Task: estimate the the study of adsorption in HSE06 (starting from r2SCAN's structures) result for the (110) cubic Al<sub>8</sub>BiAs<sub>7</sub> surface [F-43m].
Answer: O adsorption energy (HSE06) -0.31 eV, S adsorption energy (HSE06) -0.30 eV and E<sub>ads</sub>(O) − E<sub>ads</sub>(S) (HSE06) 0.00 eV